We ran r2SCAN+rVV10 on Cd(NH3)2Br2 in No. 12 and found that its average Bader charge of Cd is 1.16 e, its average Bader charge of N is -1.16 e, its average Bader charge of H is 0.42 e and its average Bader charge of Br is -0.68 e.

We ran r²SCAN on a wolframite-type scandium niobate(010) slab in No. 13 (outermost layer 2 O, subsurface Sc, from the bulk band edges) and found that its surface ionisation energy is 7.31 eV.